DFT results

Formula, Symmetry, Case, Functional, Remark, Result
Ni(111) on HfO2(101) (tetragonal zirconia structure), -, -, r2SCAN+rVV10, this method failed a lab check: a work of adhesion's change between two substrates, work of separation 1.46 J/m²; work of adhesion (at most twice the metal's surface energy) 1.46 J/m²; contact angle 114 degrees
tetragonal Ti6MoWCo4, No. 139, -, HSE06, -, formation energy -0.08 eV per atom
triclinic Sr2CrN3, No. 2, "H interstitial (H_i), at the chemical potential limit most favorable to the defect", r2SCAN with HSE06 band edges, -, formation energy with Fermi level at valence band top (charge +1) 0.13 eV; formation energy with Fermi level at valence band top (charge -1) 2.62 eV
orthorhombic SrIrZn2, No. 63, -, r2SCAN, -, unscreened plasma energy of free electrons 4.32 eV; least unscreened plasma energy over polarisations 2.81 eV; lowest plasmon 10.18 eV; plasmonic quality −ε1/ε2 at 633 nm 0.31; sunlight absorbed by an opaque piece 42 %; daylight through a 10 nm film 27 %
3R-moly disulfide, -, -, r2SCAN+rVV10 and r2SCAN, -, largest longitudinal e 0.53 C/m²; largest longitudinal d 3.1 pC/N; largest shear d 6.2 pC/N; size of hydrostatic d 1.9 pC/N; largest longitudinal g 38.0 mV m/N; largest thickness coupling k2 0.9 %
monoclinic Rb2IrO2F4, No. 12, -, r2SCAN, -, mean electron effective mass 43.00 electron masses
alpha-quartz SiO2, P3221, vacancy of O next to interstitial H, HSE06, shallow levels aren't counted, lowest stable charge -1 e
triclinic C4H20Cl6Ir2O6, No. 2, "(001) plane strained biaxially by +1.6%, remaining dimensions unchanged", rVV10, -, "energy relative to the unstrained cell 0.717 meV/atom; mean in-plane stress, positive in tension 0.607 GPa"
monoclinic Ba2CaIn2As4, No. 12, -, r2SCAN with spin–orbit coupling, "The undoped crystal's own electrons and holes change the coefficient by 10 μV/K or more up to 10¹⁹ per cm³ at 600 K and up to 10¹⁹ at 900 K, and the second set's often at heavier doping and lower temperature too. Those values, of which some even have their sign reversed, hang on the gap, and on giving electrons and holes the same relaxation time. r2SCAN usually makes a gap too narrow. HSE06 gives these bands a gap of 0.76 eV", "undoped conductivity over relaxation time (third, 300 K) 9.5e-05 ×10¹⁸ per Ω m s; undoped conductivity over relaxation time (third, 600 K) 0.024 ×10¹⁸ per Ω m s; undoped conductivity over relaxation time (third, 900 K) 0.17 ×10¹⁸ per Ω m s"
cubic WSi, No. 198, -, r2SCAN, -, bulk modulus 249 GPa
monoclinic InAsS, No. 11, -, PET-OMAD-S (machine-learned potential), -, formation energy -0.36 eV per atom
hexagonal W3Te4, No. 176, -, MS2, -, volume 22.9 Å³ per atom
orthorhombic ordered In0.5Ga0.5N, No. 33, "gap: G0W0, wavelength: 193, period: 100, width: 30, height: 150", "r2SCAN with the gap of G0W0 from r2SCAN, with independent particles", -, film's refractive index n at 193 nm 2.52; film's extinction coefficient k at 193 nm 1.14
příbramite (copper antimony diselenide), -, "Se-site vacancy (V_Se), growth environment most conducive to this defect, lattice site 4c (0.12, 0.25, 0.32)", r2SCAN+rVV10 with HSE06 band edges, further charges may be stable, formation energy with Fermi level at valence band top (charge +2) 0.80 eV; formation energy with Fermi level at valence band top (charge +1) 1.70 eV; formation energy with Fermi level at valence band top (charge 0) 1.70 eV
tetragonal Cu2HgO4, No. 88, "O-site vacancy (V_O), in equilibrium with the host's decomposition products", r2SCAN with HSE06 band edges, further charges may be stable, formation energy with Fermi level in mid gap 1.14 eV
monoclinic Lu2Br3, No. 12, -, HSE06, -, calculated least direct gap 1.53 eV; calculated band gap with spin-orbit coupling 1.25 eV